DFT results

r2SCAN predicts that monoclinic Co₂SbAsS₂ [P2₁] has a lowest zone-centre optic mode frequency (negative when imaginary) of 128.8 1/cm. MACE-MPA-0 (machine-learned potential) predicts that tetragonal BaSr₂CaPd intermetallic [P4/mmm] has a V/N of 44.4 A^3/atom.